First-principles data

Ba3Nb2SnO9 (space group #164), +2% biaxial strain in the (10-10) plane, other dimensions held by PBEsol+DMFT => γ 25.89 mJ/(mol K²)
Na4BiPu3S8 (space group #166) by DFT (r2SCAN) => heat capacity C_v at 50 K 123 J/(mol K), heat capacity C_v at 100 K 261 J/(mol K), heat capacity C_v at 200 K 354 J/(mol K), heat capacity C_v at 298 K 378 J/(mol K), heat capacity C_v at 600 K 394 J/(mol K), heat capacity C_v at 1000 K 397 J/(mol K)
Ta2Fe2MoNi (space group C2/m) by PBEsol+DMFT => γ 22.242 mJ/(mol K²)
Pr3Si2O7Cl3 (space group P21) by DFT (r2SCAN) => heat capacity C_v at 50 K 61 J/(mol K), heat capacity C_v at 100 K 147 J/(mol K), heat capacity C_v at 200 K 238 J/(mol K), heat capacity C_v at 298 K 285 J/(mol K), heat capacity C_v at 600 K 342 J/(mol K), heat capacity C_v at 1000 K 362 J/(mol K)
La2IrIn8 (space group P4/mmm) by DFT (r2SCAN) => energy above hull (E_hull) 2 meV atom⁻¹, E_coh 3.66 eV atom⁻¹, electronic DOS g(E_F) 0.37 per eV per atom, unrenormalized Sommerfeld coefficient γ_0 9.7 mJ/(mol K²), crystal density 8.31 g/cm³, formation enthalpy with spin-orbit coupling -0.557 eV atom⁻¹
Nb4Fe2N (space group #227) by DFT (r2SCAN) => energy above hull (E_hull) 0.0 meV atom⁻¹, E_coh 6.17 eV atom⁻¹, electronic DOS g(E_F) 0.63 per eV per atom, unrenormalized Sommerfeld coefficient γ_0 10.50 mJ/(mol K²), crystal density 8.28 g/cm³
Ca3Mg (space group #221) by DFT (r2SCAN) => energy above hull (E_hull) 42 meV atom⁻¹, E_coh 2.00 eV atom⁻¹, electronic DOS g(E_F) 1.10 per eV per atom, unrenormalized Sommerfeld coefficient γ_0 10.36 mJ/(mol K²), crystal density 1.63 g/cm³
Nb2VS6 (space group C2/m) by r²SCAN+rVV10 => energy above hull (E_hull) 52 meV atom⁻¹, E_coh 5.25 eV atom⁻¹, electronic DOS g(E_F) 0.37 per eV per atom, unrenormalized Sommerfeld coefficient γ_0 7.92 mJ/(mol K²), crystal density 3.98 g/cm³
amorphous silicon lanthanum aluminum oxide (Si0.67La0.19Al0.14O1.835) by r²SCAN+rVV10 (remark: a learned potential made the glass) => vibrational contribution to the entropy at 300 K 1.97 k_B per atom, vibrational zero-point energy 93.6 meV atom⁻¹
AgF2 (space group Pbcn) by r²SCAN+rVV10 => phonon entropy at 50 K 9.9 J/(mol K), phonon entropy at 100 K 29.1 J/(mol K), phonon entropy at 200 K 63.3 J/(mol K), phonon entropy at 298 K 88.5 J/(mol K), phonon entropy at 600 K 137.7 J/(mol K), phonon entropy at 1000 K 175.2 J/(mol K)
amorphous Ti74Nb20Si6 oxide by r²SCAN+rVV10 (remark: a learned potential made the glass) => vibrational contribution to the entropy at 300 K 2.08 k_B per atom, vibrational zero-point energy 75.8 meV atom⁻¹
Ba2PdSe (space group #63) by r²SCAN+rVV10 => energy above hull (E_hull) 54 meV atom⁻¹, E_coh 4.33 eV atom⁻¹, electronic DOS g(E_F) 0.10 per eV per atom, unrenormalized Sommerfeld coefficient γ_0 0.92 mJ/(mol K²), crystal density 5.70 g/cm³